Calculated properties

1. IrTaO4 (space group I4_1md): DFT-r2SCAN (remark: signs depend on the cell's orientation) SHG coefficient d31 -34.2 pm/V, SHG coefficient d33 -14.1 pm/V
2. NaSO2 (space group P2/c): DFT-r2SCAN (remark: without LO-TO splitting) highest optical phonon frequency at Γ 1074 1/cm
3. Ni5P4 (space group P6_3mc): PBEsol+DMFT at 600 K with a fixed double counting magnetic-ion PDOS normalized to the total DOS at the poorer DMFT gap edge (0 when the gap is absent or determined by a wide band) 0.00 %
4. Ba3EuBr8 (space group I4/mmm): r²SCAN+rVV10 on-site magnetic moment m_Eu 6.94 μ_B
5. BaSn2VF8 (space group P-1): r²SCAN+U F_vib(50 K) 39 meV/atom, F_vib(100 K) 36 meV/atom, F_vib(200 K) 19 meV/atom, F_vib(298 K) -8 meV/atom, F_vib(600 K) -131 meV/atom, F_vib(1000 K) -353 meV/atom
6. La2MgAl7 (space group P-4m2): DFT-r2SCAN 450 nm reflectance 63 %, 550 nm reflectance 59 %, 633 nm reflectance 60 %, 650 nm reflectance 60 %
7. BiInSe2 (space group C2/m): r²SCAN+rVV10 elastic stiffness constant C46 -3.5 GPa
8. YSc2SiC (space group P4/mmm): DFT-PBEsol elastic stiffness c33 237.9 GPa, elastic stiffness c44 62.46 GPa, Poisson's ratio (Hill) 0.193, longitudinal sound velocity vl (polycrystalline) 7.368 km s⁻¹, isotropic aggregate VS 4.543 km s⁻¹, θD from elastic constants 565.4 K
9. CaAl3 (space group Fm-3m): DFT-PBEsol wavenumber of the lowest-lying optical phonon at the Brillouin zone centre (negative if imaginary) 184.2 1/cm
10. double perovskite Ca3OsO6: DFT-r2SCAN n(Os 5d) per atom summed over filled states 5.0, Os 5d-band center vs. VBM (occupied states) -5.30 eV, n(O 2p) per atom summed over filled states 5.1, O 2p-band center vs. VBM (occupied states) -3.39 eV
11. CdCu7O8 (space group P3m1): DFT-PBEsol atomic volume 11.6 Å^3/atom
12. BeCd3TeS3 (space group R3m): GAM effective mass of electrons 0.17 m₀